Simulation summary

According to HSE06 + SOC, α-BaZn2As2 has an intrinsic σ/τ along the a axis at 600 K of 0.0030 ×10¹⁸ per Ω m s, an intrinsic σ/τ along the a axis at 900 K of 0.051 ×10¹⁸ per Ω m s, an intrinsic b-axis conductivity normalised by the relaxation time τ at 600 K of 0.0045 ×10¹⁸ per Ω m s and an intrinsic b-axis conductivity normalised by the relaxation time τ at 900 K of 0.094 ×10¹⁸ per Ω m s.
According to r²SCAN, orthorhombic Ca2BiO2(AsO4) [Cmc21] (temperature: 600 K) has a κ_lat (a axis) of 1.1 W m⁻¹ K⁻¹, a LTC along the b-axis of 0.75 W m⁻¹ K⁻¹ and a c-axis phonon thermal conductivity kph of 1.6 W m⁻¹ K⁻¹.
According to r2SCAN+rVV10, Ta3N5(110) [Cmcm]/ZnO(11-20) [P63mc] has an interfacial work of separation of 1.58 J m-2, a d_min (film–substrate) of 1.89 Å and a dipole-induced potential shift at the interface of 0.335 eV.
At the r²SCAN level, monoclinic aluminum niobate (AlNbO4) [P2/c] (temperature: 300 K) shows a 3rd-order/2nd-order force ratio in percent for thermal displacements with classical statistics of 12, a percent of heat-carrying phonon scattering due to four-phonon processes of 3 and an off-diagonal contribution to lattice thermal conductivity in percent of 5.
According to HSE06 + SOC, p-type conduction in tetragonal C10H8CdN2O4S [P-421m] has a maximum power factor divided by relaxation time at room temperature of 8.2 ×10¹⁰ W/(m K² s), a maximum power factor divided by relaxation time at 600 K of 12 ×10¹⁰ W/(m K² s) and a maximum power factor divided by relaxation time at 900 K of 13 ×10¹⁰ W/(m K² s).
At the r2SCAN+rVV10 level, pilsenite (Bi4Te3) (remark: may be too low, without LO-TO splitting) shows a frequency of the highest phonon mode of 139 cm-1.
At the r²SCAN level, monoclinic La4RuPd [C2/c] shows a number of 5d electrons per lanthanum atom in filled states of 2.1, an occupied La 5d band center relative to the Fermi level of -1.68 eV, a number of 4f electrons per lanthanum atom in filled states of 0.2, an occupied La 4f band center relative to the Fermi level of -1.95 eV, a number of 4d electrons per ruthenium atom in filled states of 7.4 and an occupied Ru 4d band center relative to the Fermi level of -2.40 eV.
At the r2SCAN + SOC level, orthorhombic KSc2F7 [Cmmm] shows a hole-band spin splitting of 0.00 meV, a linear spin-splitting coefficient for holes of 0.00 eV Å, a SOC-induced conduction-band spin splitting of 0.00 meV and a linear spin-splitting coefficient of the conduction band of 0.00 eV Å.